Calculated properties

HSEsol predicts that orthorhombic Mg23SnTe18S6 [Amm2] has a total magnetic moment of 0.00 μB per formula unit.
vdW-DF predicts that tetragonal FeSbO4 [I41md] has a total magnetic moment of 0.00 μB per formula unit.
r²SCAN gives tetragonal GeF2 [P41212] a total magnetic moment of 0.00 μB per formula unit.
r²SCAN predicts that orthorhombic Ti4SiC2 [Cmcm] has a total magnetic moment of 0.00 μB per formula unit.